Calculated properties

rev-vdW-DF2 run on AgC6F5 (Cmcm, orthorhombic) finished: cell volume V = 620.9 Å³, number of formula units Z = 4
r2SCAN+U run on Na2Mn3O7 (P-1, triclinic) finished: volume of the conventional unit cell = 274.6 Å³, number of formula units Z = 2
r2SCAN run on Bi4YIn3O12 (P1) finished: unit-cell volume = 289.8 Å³, number of formula units Z = 1
r2SCAN run on Zr2Ni2In (Cmmm, orthorhombic) finished: unit cell volume (Z = 2) = 176.3 Å³
GFN1-xTB (tight binding) run on PtNi3Si4 (Pm, monoclinic) (remark: doubtful: it relaxed to a cell whose proportions differ from the given one's by over 8%) finished: unit cell volume (8 atoms) = 116.3 Å³, volume per atom = 14.54 Å³
r2SCAN+rVV10 run on Ta5NbS4 (Aem2, orthorhombic) finished: volume of the unit cell = 726.4 Å³, number of formula units Z = 4
r2SCAN+rVV10 run on MnIrCl6 (C2, monoclinic) finished: unit cell volume = 358.3 Å³, number of atoms in the cell = 16
r2SCAN run on Hf2MnIr (Fm-3m, cubic) finished: unit cell volume = 263.5 Å³, number of atoms in the cell = 16
r2SCAN run on LaAcB4C2 (R-3m, rhombohedral) finished: conventional cell volume (hexagonal axes, 72 atoms) = 972.0 Å³
vdW-DF-cx run on Sr2LaNi (P4mm, tetragonal) finished: volume of the conventional unit cell (Z = 1) = 129.3 Å³, volume per atom = 32.33 Å³
r2SCAN run on YC (P-6m2, hexagonal) finished: unit cell volume (Z = 1) = 33.37 Å³
PBEsol run on LaYInAl (Imm2, orthorhombic) finished: unit cell volume (8 atoms) = 209.1 Å³, volume per atom = 26.13 Å³
r2SCAN run on NaCuV2O6 (R3, rhombohedral) finished: unit cell volume (hexagonal axes) = 309.3 Å³, number of atoms in the cell = 30
PBE run on SnGeSi2O8 (C2) finished: conventional cell volume = 390.3 Å³, number of atoms in the cell = 24, volume per atom = 16.26 Å³
r2SCAN run on TaNbO2N2 (C2/m) finished: unit cell volume = 324.2 Å³, number of formula units Z = 4, volume per atom = 13.51 Å³
r2SCANh run on B33 HfPt finished: cell volume V = 148.5 Å³, number of atoms in the cell = 8